Simulation summary

Q: What does PBE give for Pt2Al5O10H3 [R-3m, #166]?
A: The total spin moment is 0.00 μB/formula unit.

Q: What does PBE give for B2 nickel beryllide?
A: The total spin moment per formula unit is 0.00 μB.

Q: What does PBE give for Li2CdSnS4 [Pmn2_1, #31]?
A: The total magnetic moment per formula unit is 0.00 μB.

Task: estimate the LDA result for U8TiMo2Ru [Pmmm, #47].
Answer: magnetic moment 0.00 μB/formula unit

Task: estimate the r2SCAN+U+rVV10 result for CuPd(HCO3)(NO3)3 [P21].
Answer: net moment per formula unit 0.00 μB

Task: estimate the r2SCAN+U result for Sr2YMoO6 [C2/m, #12].
Answer: magnetic moment per formula unit 0.00 μB

Task: estimate the HSEsol result for Mg13Zn13In2Te14Se14 [R3, #146].
Answer: net magnetic moment 0.00 μB/formula unit

Task: estimate the revPBE result for FePt2Ni [Pmmm, #47].
Answer: total magnetic moment per formula unit 4.35 μB

Q: What does r2SCAN+rVV10 give for K2InCl4F [P4/mmm, #123]?
A: The net magnetic moment is 0.00 μB/formula unit.

Q: What does DD-RSH-CAM give for LiMnCl3 [R-3, #148] (remark: other calculations of this phase find no net moment)?
A: The total magnetic moment per formula unit is 5.0 μB.

Task: estimate the rev-vdW-DF2 result for PbCu2Te3 [P2_1/m, #11].
Answer: total magnetic moment per formula unit 0.00 μB

Q: What does r2SCAN give for BaZnAm2S5 [I4/mcm, #140]?
A: The net moment is 12.00 μB/formula unit.

Q: What does r2SCAN give for V3Cr2Al2C3 [R-3m, #166]?
A: The net magnetic moment per formula unit is 0.00 μB.

Task: estimate the LDA result for FeCo2Ni [I-4m2, #119].
Answer: magnetic moment per formula unit 6.05 μB

Task: estimate the HSE06 result for t-lithium iron dioxide [Pna2_1, #33].
Answer: magnetic moment 0.00 μB per formula unit

Q: What does r2SCAN give for rutile zinc(II) fluoride [P4_2/mnm, #136]?
A: The total spin moment per formula unit is 0.00 μB.